First-principles data

Formula & Space group & Method & Heat of formation [eV/atom] \\
\hline
rhombohedral SnAuGeAs & R3m & r2SCAN+rVV10 & 0.0 \\